BaBi2F12 (No. 2), electron transport
functional: HSE06 with spin–orbit coupling
Seebeck coefficient at 600 K and a carrier concentration of 1e+18 cm⁻³: -575 μV K⁻¹
Seebeck coefficient at 600 K and a carrier concentration of 1e+19 cm⁻³: -378 μV K⁻¹
Seebeck coefficient at 600 K and a carrier concentration of 1e+20 cm⁻³: -190 μV K⁻¹
Seebeck coefficient at 600 K and a carrier concentration of 1e+21 cm⁻³: -48 μV K⁻¹

KNaSO4 (No. 164), electron transport
functional: HSE06 with spin–orbit coupling
Seebeck coefficient at 600 K and a carrier concentration of 1e+18 cm⁻³: -503 μV K⁻¹
Seebeck coefficient at 600 K and a carrier concentration of 1e+19 cm⁻³: -307 μV K⁻¹
Seebeck coefficient at 600 K and a carrier concentration of 1e+20 cm⁻³: -131 μV K⁻¹

rock-salt CaS (Fm-3m), electrons
functional: HSE06 with spin–orbit coupling
Seebeck coefficient at 600 K and a carrier concentration of 1e+18 cm⁻³: -586 μV K⁻¹
Seebeck coefficient at 600 K and a carrier concentration of 1e+19 cm⁻³: -388 μV K⁻¹
Seebeck coefficient at 600 K and a carrier concentration of 1e+20 cm⁻³: -199 μV K⁻¹
Seebeck coefficient at 600 K and a carrier concentration of 1e+21 cm⁻³: -62 μV K⁻¹

InF2 (No. 15), electron transport
functional: r²SCAN with spin–orbit coupling
Seebeck coefficient at 600 K and a carrier concentration of 1e+18 cm⁻³: -503 μV K⁻¹
Seebeck coefficient at 600 K and a carrier concentration of 1e+19 cm⁻³: -307 μV K⁻¹
Seebeck coefficient at 600 K and a carrier concentration of 1e+20 cm⁻³: -131 μV K⁻¹